First-principles data

Within r²SCAN0+SOC, Ca2MgNP (P4/mmm) is found to have a unit cell volume of 92.45 Å³ and a number of atoms in the cell of 5. Within r²SCAN+rVV10, Na2LiNbSe4 (C2) is found to have a volume of the unit cell (32 atoms) of 745.3 Å³. MgLiVO4 (Cmcm) was studied in r²SCAN, where its volume of the conventional unit cell (Z = 4) equals 299.6 Å³ and its volume per atom equals 10.70 Å³. PdZnAl6 (Pmmm) was studied in PET-MAD-S 1.6 (machine-learned potential), where its conventional cell volume (Z = 1) equals 121.6 Å³. Zr₂Si (P6₃/mmc) was studied in LDA, where its unit cell volume (Z = 2) equals 107.6 Å³ and its volume per atom equals 17.93 Å³. Within r²SCAN+U, Li8Mn2Fe2O11 (P1) is found to have a conventional cell volume (23 atoms) of 210.0 Å³. In₂BeS₄ (Fd3̄m) was studied in r²SCAN, where its volume of the unit cell equals 1111 Å³ and its number of atoms in the cell equals 56. SnTe3O8 (Ia-3) was studied in HSE, where its unit cell volume (96 atoms) equals 1454 Å³. Within r²SCAN+rVV10, FrCuS3 (C2/c) is found to have a volume of the conventional unit cell (20 atoms) of 502.8 Å³. Within PET-MAD-S 1.6 (machine-learned potential), Co₂OS (I4̄2d) (remark: not the ground state; doubtful: it relaxed to a cell whose proportions differ from the given one's by over 8%) is found to have a unit cell volume (Z = 4) of 194.2 Å³. CoNi₆Ru₅ (Immm) was studied in GGA-PBEsol, where its unit cell volume (Z = 2) equals 280.3 Å³. Ge2HgS2Te (P-3m1) was studied in r²SCAN, where its unit cell volume equals 133.9 Å³ and its number of atoms in the cell equals 6.